Calculated properties

When PbCdInCl<sub>5</sub> (C2/c) is calculated with r²SCAN+rVV10, the nearest neighbours (Cd–Cl) is 2.48 Å, the nearest neighbours (Pb–Cl) is 2.81 Å and the nearest neighbours (In–Cl) is 2.88 Å.

When V4AlC3 MAX phase (P63/mmc) is calculated with r²SCAN, the nearest neighbours (V–C) is 1.98 Å and the nearest neighbours (V–Al) is 2.74 Å.

When HfFeRuGa (I-4m2) is calculated with r²SCAN, the nearest neighbours (Fe–Ga) is 2.67 Å, the nearest neighbours (Hf–Fe) is 2.67 Å and the nearest neighbours (Hf–Ru) is 2.67 Å.

When FeZn3 (P63/mmc) is calculated with r²SCAN, the nearest neighbours (Zn–Zn) is 2.60 Å and the nearest neighbours (Fe–Zn) is 2.64 Å.

We ran r²SCAN on KBO2 (R-3c) and found that its nearest neighbours (B–O) is 1.31 Å and its nearest neighbours (K–O) is 2.76 Å.

When Li<sub>2</sub>CuNbS<sub>4</sub> (Pmn2<sub>1</sub>) is calculated with r²SCAN, the nearest neighbours (Nb–S) is 2.28 Å, the nearest neighbours (Cu–S) is 2.29 Å and the nearest neighbours (Li–S) is 2.44 Å.

We ran r²SCAN on La2Y2Au3 (I213) and found that its nearest neighbours (La–Au) is 3.02 Å and its nearest neighbours (Y–Au) is 3.04 Å.

When RbNa<sub>2</sub>YI<sub>6</sub> (C2) is calculated with r²SCAN+rVV10, the nearest neighbours (Y–I) is 3.03 Å, the nearest neighbours (Na–I) is 3.15 Å and the nearest neighbours (Rb–I) is 3.49 Å.

We ran r²SCAN on Cs<sub>2</sub>TlCd<sub>2</sub>F<sub>7</sub> (I4/mmm) and found that its nearest neighbours (Cd–F) is 2.20 Å, its nearest neighbours (Cs–F) is 2.99 Å and its nearest neighbours (Tl–F) is 3.09 Å.

When Mn<sub>2</sub>SnS<sub>4</sub> (Imma) is calculated with r²SCAN, the nearest neighbours (Mn–S) is 2.36 Å and the nearest neighbours (Sn–S) is 2.53 Å.

When Ba<sub>2</sub>CaCu<sub>4</sub>O<sub>8</sub> (Cmmm) is calculated with r²SCAN, the nearest neighbours (Cu–O) is 1.81 Å, the nearest neighbours (Ca–O) is 2.45 Å and the nearest neighbours (Ba–O) is 2.73 Å.

We ran r²SCAN on Rb<sub>2</sub>Pb(SeO<sub>4</sub>)<sub>2</sub> (R-3m) and found that its nearest neighbours (Se–O) is 1.63 Å, its nearest neighbours (Pb–O) is 2.66 Å and its nearest neighbours (Rb–O) is 2.73 Å.

We ran r²SCAN+rVV10 on La<sub>2</sub>RhTe (R-3m) and found that its nearest neighbours (La–Rh) is 2.93 Å and its nearest neighbours (La–Te) is 3.30 Å.

When CsNa2Y2(BO3)(PO4)2 (Cmcm) is calculated with r²SCAN, the nearest neighbours (B–O) is 1.37 Å, the nearest neighbours (P–O) is 1.54 Å, the nearest neighbours (Y–O) is 2.25 Å, the nearest neighbours (Na–O) is 2.32 Å and the nearest neighbours (Cs–O) is 3.28 Å.

We ran r²SCAN on Hf<sub>5</sub>O<sub>2</sub>N<sub>5</sub> (C2/m) and found that its nearest neighbours (Hf–O) is 2.11 Å and its nearest neighbours (Hf–N) is 2.15 Å.

When Ca<sub>4</sub>AsS<sub>2</sub>Br (I4/mmm) is calculated with r²SCAN+rVV10, the nearest neighbours (Ca–As) is 2.79 Å, the nearest neighbours (Ca–Br) is 2.90 Å and the nearest neighbours (Ca–S) is 2.91 Å.